Computed values

Q: What does the Boltzmann equation for a metal (on r2SCAN's electron-phonon coupling, with PBEsol's spin-orbit correction) give for Y3Te4 [Pbam]?
A: The electronic mean free path ℓ at T = 300 K is 8.8 nm, the resistivity due to electron-phonon scattering at 300 K is 61.02 micro-ohm cm, the r2SCAN square-wire resistivity ρ (w = 8 nm, T = 300 K, any SOC correction included) is 59.7 micro-ohm cm, the τ_Drude (300 K, r2SCAN, SOC-corrected where applicable) is 17.5 fs, the r2SCAN electrical resistivity anisotropy ratio (max/min, including any SOC correction) is 3.04 and the minimum over directions of the phonon-limited resistivity ρ at 300 K (r2SCAN, with SOC correction if any) is 33.74 micro-ohm cm.